Al<sub>3</sub>As<sub>2</sub>InSb<sub>2</sub> [#8] by PET-MAD-S 1.6+D3(BJ) (machine-learned potential) → lowest optical phonon frequency at Γ (imaginary shown as negative) 39.76 cm-1